We ran r2SCAN's bands fitted to HSE06's (with spin-orbit coupling) on NaIn5Te8 (space group I-4m2) (temperature: 600, bands: hse06, carriers: holes, doping: 19) and found that its SOC-included HSE06 gap of the input bands is 0.67 eV.
When LiSbTeO6 (space group R3) (temperature: 600, bands: hse06, carriers: electrons, doping: 19) is calculated with r2SCAN's bands fitted to HSE06's (with spin-orbit coupling), the SOC-included HSE06 gap of the input bands is 3.23 eV.